Computed values

Formula; Symmetry; Theory; Result; experimental value
orthorhombic C1 Cl2 N2 S2; Pbca; r²SCAN+D4; "mass density 2.14 g cm⁻³; energy above the convex hull of competing phases 223 meV/atom"; -
tetragonal Fe2 Sc1 Si2; I4/mmm; r2SCAN meta-GGA; "mass density 4.92 g cm⁻³; energy above the convex hull of competing phases 30 meV/atom; cohesive energy Ec 5.08 eV atom⁻¹; N(EF) 0.35 per eV per atom"; -
tetragonal C1 Hf1 N1 Ta1; P4/mmm; DFT (PBEsol); "mass density 14.26 g cm⁻³; average nearest-neighbour interatomic distance 2.223 Å; lattice parameter along the a axis 3.178 Å; lattice parameter c 4.446 Å; average of the 6 shortest interatomic distances from the Hf site 2.239 Å"; -
cubic Li1 Pb2 Sn1; Fm-3m; DFT (PBEsol); "mass density 8.558 g cm⁻³; average nearest-neighbour interatomic distance 3.241 Å; lattice parameter along the a axis 7.484 Å; average of the 8 shortest interatomic distances from the Pb site 3.241 Å"; -
orthorhombic Au1 I1 Te2; Pmma; r²SCAN+rVV10; "mass density 7.05 g cm⁻³; energy above the convex hull of competing phases 56 meV/atom; cohesive energy Ec 2.64 eV atom⁻¹; N(EF) 0.13 per eV per atom"; -
tetragonal Cs1 Pd5 Sc1 Te2; P4/mmm; r²SCAN+rVV10; "mass density 7.91 g cm⁻³; energy above the convex hull of competing phases -6 meV/atom; cohesive energy Ec 4.36 eV atom⁻¹; N(EF) 0.41 per eV per atom"; -
Cs6BiH2I; Imm2; r²SCAN+rVV10; "mass density 4.52 g cm⁻³; cohesive energy Ec 2.02 eV atom⁻¹"; -
monoclinic Fe1 Mn1 O3; C2; r²SCAN+U; "mass density 5.18 g cm⁻³; energy above the convex hull of competing phases 31 meV/atom"; Fe1 Mn1 O3 (bixbyite, Ia-3): density = 4.945 g/cm³